Simulation summary

Compound  Space group  System  Method  Remark  Result
C14H8Br2  C2/c  -  r2SCAN+rVV10  -  hole mass (at 11° from c) 2.8 m_e; hole mass (along b) 2.9 m_e; hole mass (at 11° from the normal to the bc plane) 4.7 m_e
orthorhombic Ir-Pt-Al compound Ir3Pt9Al4  Amm2  -  DFT-PBEsol  -  density of states within about 0.4 eV of the Fermi level 0.638 states/eV per atom
NaPrTe2  Fd-3m  interstitial Te  DFT-HSE06  4f levels left out  transition level above valence band (+2/0) 0.41 eV; transition level below conduction band (+2/0) 1.21 eV
BaAgScTe3  P21/m  -  r2SCAN+rVV10  -  electron density of states mass 0.77 m_e; effective density of conduction states at 300 K 1.7e+19 per cm³; distance to the next conduction band 0.25 eV; hole mass 0.43 m_e; hole density of states mass 0.53 m_e; effective density of valence states at 300 K 9.8e+18 per cm³
monoclinic calcium hafnium tin nitride Ca2HfSnN4  P2/m  -  DFT-r2SCAN  -  hole mass (along b) 0.31 m_e; hole mass (along [101]) 0.74 m_e; hole mass (at 2° from [10−1]) 2.7 m_e
monoclinic sodium vanadium telluride NaV5Te8  Cm  -  r2SCAN+rVV10  -  mean Bader charge (Na) 0.88 e; mean Bader charge (V) 1.14 e; mean Bader charge (Te) -0.82 e
monoclinic Cs2GeSe4  C2/m  conduction-band electrons  HSE06 + SOC  -  highest power factor over relaxation time (300 K) 12 ×10¹⁰ W/(m K² s); highest power factor over relaxation time (600 K) 17 ×10¹⁰ W/(m K² s); highest power factor over relaxation time (900 K) 20 ×10¹⁰ W/(m K² s)
monoclinic CuPS3  C2/m  -  DFT-r2SCAN  elastically unstable  elastic constant (C46) -4.1 GPa
orthorhombic lead titanium oxide Pb15TiO17  Pmm2  -  r2SCAN+rVV10 and r2SCAN  -  strongest Raman line 149 cm-1; strongest Raman line percent of area 44; strongest Raman line efficiency 1100 ×10⁻⁹ per cm per sr; total Raman efficiency 2600 ×10⁻⁹ per cm per sr; mean electronic permittivity 6.09
MgRh2O4 (110) deposited on Mg3P2 (110)  -  -  r2SCAN+rVV10 with HSE06 band edges  -  valence offset (film less substrate) -0.768 eV; conduction offset (film less substrate) 0.118 eV
amorphous Y2O3/B2O3-doped SiO2 (9.4 mol% Y2O3 and 8.2 mol% B2O3)  -  -  r2SCAN+rVV10  a learned potential made the glass  longitudinal speed of sound 5.14 km/s; transverse speed of sound 2.95 km/s
orthorhombic Rb2SiSb2  Ibam  elements: metals  DFT-r2SCAN  -  energy of the cheapest swap of two unlike atoms 1.61 eV